Calculated properties

Calculations on C13H16AuCl3N2 (P-1) with r2SCAN+rVV10 yield a nearest-neighbour bond length d(H–C) of 1.08 angstrom, a nearest-neighbour spacing d(C–C) of 1.35 angstrom, a nearest-neighbour bond length d(N–C) of 1.35 angstrom, a nearest-neighbour bond length d(C–Cl) of 1.77 angstrom, a nearest-neighbour bond length d(Au–C) of 1.97 angstrom and a nearest-neighbour bond length d(Au–Cl) of 2.31 angstrom.

Calculations on the erbium copper oxide ErCuO3 (Pbcm) with r²SCAN yield a nearest-neighbour bond length d(Cu–O) of 1.80 angstrom and a nearest-neighbour bond length d(Er–O) of 2.27 angstrom.

With r²SCAN, we obtain for Er2(C2O4)(HPO3)2·4H2O (P-1) a nearest-neighbour bond length d(H–O) of 0.97 angstrom, a nearest-neighbour bond length d(C–O) of 1.25 angstrom, a nearest-neighbour bond length d(H–P) of 1.39 angstrom, a nearest-neighbour bond length d(P–O) of 1.52 angstrom and a nearest-neighbour bond length d(Er–O) of 2.26 angstrom.

With r²SCAN, we obtain for BaCuP2 (P2/m) a nearest-neighbour spacing d(P–P) of 2.10 angstrom, a nearest-neighbour bond length d(Cu–P) of 2.22 angstrom, a nearest-neighbour bond length d(Ba–Cu) of 3.07 angstrom and a nearest-neighbour bond length d(Ba–P) of 3.33 angstrom.

With r2SCAN+rVV10, we obtain for the gold sulfide AuS (C2/m) a nearest-neighbour bond length d(Au–S) of 2.30 angstrom.

With r²SCAN, we obtain for MgPd2Al (Fm-3m) a nearest-neighbour bond length d(Mg–Pd) of 2.68 angstrom and a nearest-neighbour bond length d(Pd–Al) of 2.68 angstrom.

With r²SCAN, we obtain for Ag4TeSe (C2/c) a nearest-neighbour bond length d(Ag–Se) of 2.71 angstrom and a nearest-neighbour bond length d(Ag–Te) of 2.86 angstrom.

With r²SCAN, we obtain for the barium iridium gallium germanide BaIr2GaGe (P4/nmm) a nearest-neighbour bond length d(Ir–Ge) of 2.50 angstrom, a nearest-neighbour bond length d(Ir–Ga) of 2.56 angstrom and a nearest-neighbour bond length d(Ba–Ir) of 3.30 angstrom.

With r²SCAN, we obtain for SrYb(CN2)Br2 (Cm) a nearest-neighbour bond length d(C–N) of 1.23 angstrom, a nearest-neighbour bond length d(Yb–N) of 2.48 angstrom, a nearest-neighbour bond length d(Sr–N) of 2.60 angstrom, a nearest-neighbour bond length d(Yb–Br) of 3.02 angstrom and a nearest-neighbour bond length d(Sr–Br) of 3.08 angstrom.

With r²SCAN, we obtain for Na5ClF4 (C2/m) a nearest-neighbour bond length d(Na–F) of 2.24 angstrom and a nearest-neighbour bond length d(Na–Cl) of 2.66 angstrom.

With r²SCAN, we obtain for Sr2Pd6AlP (R-3m) a nearest-neighbour bond length d(Pd–P) of 2.32 angstrom, a nearest-neighbour bond length d(Pd–Al) of 2.48 angstrom and a nearest-neighbour bond length d(Sr–Pd) of 3.28 angstrom.

Calculations on Pt2CoAl (I4/mmm) with r²SCAN yield a nearest-neighbour bond length d(Pt–Al) of 2.66 angstrom and a nearest-neighbour bond length d(Pt–Co) of 2.66 angstrom.

Calculations on Ba3ThF10 (Cmcm) with r²SCAN yield a nearest-neighbour bond length d(Th–F) of 2.25 angstrom and a nearest-neighbour bond length d(Ba–F) of 2.64 angstrom.

With r2SCAN+U, we obtain for the silver iron fluoride Ag7FeF12 (R-3) a nearest-neighbour bond length d(Fe–F) of 1.95 angstrom and a nearest-neighbour bond length d(Ag–F) of 2.21 angstrom.

With r2SCAN+rVV10, we obtain for C15HF11N2O2 (Cmc2_1) a nearest-neighbour bond length d(C–H) of 1.09 angstrom, a nearest-neighbour bond length d(C–O) of 1.20 angstrom, a nearest-neighbour bond length d(C–F) of 1.33 angstrom, a nearest-neighbour bond length d(C–N) of 1.37 angstrom and a nearest-neighbour spacing d(C–C) of 1.38 angstrom.

Calculations on the bismuth copper indium selenide BiCuIn4Se8 (R3m) with r2SCAN+rVV10 yield a nearest-neighbour bond length d(Cu–Se) of 2.45 angstrom, a nearest-neighbour bond length d(In–Se) of 2.60 angstrom and a nearest-neighbour bond length d(Bi–Se) of 2.86 angstrom.

Calculations on Y4SiSe3 (Cmmm) with r²SCAN yield a nearest-neighbour bond length d(Y–Si) of 2.80 angstrom and a nearest-neighbour bond length d(Y–Se) of 2.90 angstrom.

With r2SCAN+U, we obtain for GdCo2CmO6 (Pmc2_1) a nearest-neighbour bond length d(Co–O) of 1.92 angstrom, a nearest-neighbour bond length d(Gd–O) of 2.29 angstrom and a minimum Cm–O interatomic distance of 2.31 angstrom.

Calculations on the gold indium arsenide AuInAs2 (P2/m) with r²SCAN yield a nearest-neighbour spacing d(As–As) of 2.43 angstrom, a nearest-neighbour bond length d(Au–As) of 2.61 angstrom and a nearest-neighbour bond length d(Au–In) of 2.94 angstrom.

Calculations on the zirconium molybdenum boride ZrMo2B4 (Immm) with r²SCAN yield a nearest-neighbour spacing d(B–B) of 1.83 angstrom, a nearest-neighbour bond length d(Mo–B) of 2.33 angstrom and a nearest-neighbour bond length d(Zr–B) of 2.47 angstrom.

Calculations on Ca4RuIr2 (C2/m) with r²SCAN yield a nearest-neighbour bond length d(Ru–Ir) of 2.45 angstrom and a nearest-neighbour bond length d(Ca–Ir) of 2.95 angstrom.

Calculations on the silver cadmium chloride Ag2CdCl6 (P2_1/c) with r2SCAN+rVV10 yield a nearest-neighbour bond length d(Ag–Cl) of 2.46 angstrom and a nearest-neighbour bond length d(Cd–Cl) of 2.56 angstrom.

With r2SCAN+rVV10, we obtain for C6H16Cl2GeN8 (C2/c) a nearest-neighbour bond length d(C–H) of 1.08 angstrom, a nearest-neighbour spacing d(N–N) of 1.14 angstrom, a nearest-neighbour bond length d(C–N) of 1.49 angstrom, a nearest-neighbour bond length d(Ge–N) of 1.96 angstrom and a nearest-neighbour bond length d(Ge–Cl) of 2.29 angstrom.

Calculations on the Nb-V-Sn compound Nb2VSn (P4_2/mmc) with r²SCAN yield a nearest-neighbour spacing d(Nb–Nb) of 2.59 angstrom, a nearest-neighbour spacing d(V–V) of 2.61 angstrom and a nearest-neighbour bond length d(Nb–Sn) of 2.92 angstrom.

With r²SCAN, we obtain for the Y-Sc-Co-Ga compound YScCo2Ga (Imm2) a nearest-neighbour spacing d(Co–Co) of 2.26 angstrom, a nearest-neighbour bond length d(Co–Ga) of 2.51 angstrom, a nearest-neighbour bond length d(Y–Co) of 2.78 angstrom and a nearest-neighbour bond length d(Sc–Co) of 2.82 angstrom.

With r²SCAN, we obtain for the Nb-Fe-Co-Zn compound NbFeCoZn (F-43m) a nearest-neighbour bond length d(Fe–Zn) of 2.58 angstrom, a nearest-neighbour bond length d(Nb–Co) of 2.58 angstrom and a nearest-neighbour bond length d(Nb–Fe) of 2.58 angstrom.

With r²SCAN, we obtain for YNiGaGe2 (Cmmm) a nearest-neighbour bond length d(Ni–Ge) of 2.27 angstrom, a nearest-neighbour bond length d(Ni–Ga) of 2.39 angstrom and a nearest-neighbour bond length d(Y–Ge) of 3.05 angstrom.

Calculations on the tin tungsten oxide SnWO4 (P2_1/c) with r²SCAN yield a nearest-neighbour bond length d(W–O) of 1.78 angstrom and a nearest-neighbour bond length d(Sn–O) of 2.15 angstrom.

Calculations on Sr5Ca2Sn3N2 (Cmmm) with r²SCAN yield a nearest-neighbour bond length d(Sr–N) of 2.45 angstrom, a nearest-neighbour bond length d(Ca–N) of 2.52 angstrom, a nearest-neighbour spacing d(Sn–Sn) of 3.27 angstrom and a nearest-neighbour bond length d(Ca–Sn) of 3.51 angstrom.

With r²SCAN, we obtain for the Nb-V-W compound NbVW6 (P4/mmm) a nearest-neighbour bond length d(V–W) of 2.72 angstrom, a nearest-neighbour spacing d(W–W) of 2.72 angstrom and a nearest-neighbour bond length d(Nb–W) of 2.75 angstrom.

Calculations on the ruthenium iridium copper boride RuIr3Cu2B3 (Amm2) with r²SCAN yield a nearest-neighbour bond length d(Ir–B) of 2.12 angstrom, a nearest-neighbour bond length d(Ru–B) of 2.19 angstrom and a nearest-neighbour spacing d(Cu–Cu) of 2.45 angstrom.

With r²SCAN, we obtain for Fe4Rh2GaSi (P-4m2) a nearest-neighbour bond length d(Fe–Rh) of 2.49 angstrom, a nearest-neighbour bond length d(Rh–Si) of 2.49 angstrom, a nearest-neighbour spacing d(Fe–Fe) of 2.51 angstrom and a nearest-neighbour bond length d(Fe–Ga) of 2.54 angstrom.